Simulation summary

| Compound | Symmetry | Method | Cell volume V [Å³] | Number of atoms in the cell |
|---|---|---|---|---|
| NiV2O6 | Pbam | r2SCAN+U | 443.9 | 36 |